Formula & Space group & Functional & Result \\
\hline
CaAuSb & P6$_3$mc & AM05 & D(E) averaged from about 0.2 eV below to about 0.2 eV above E$_F$ 0.056 states/eV per atom \\
Ag4SnSb & P4mm & r²SCAN & stiffness coefficient c$_{11}$ 100 GPa; stiffness coefficient c$_{12}$ 58.9 GPa; stiffness coefficient c$_{13}$ 64.8 GPa; stiffness coefficient c$_{33}$ 134 GPa; stiffness coefficient c$_{44}$ 8.3 GPa; stiffness coefficient c$_{66}$ 27.6 GPa \\
Sn$_2$Hg$_2$ZnSe$_5$ & I$\bar{4}$m2 & GGA-PBEsol & ΔE$_f$ -0.21 eV per atom \\
CsCrP$_2$Se$_6$S & C2 & r2SCAN+rVV10 & computed bandgap 1.72 eV \\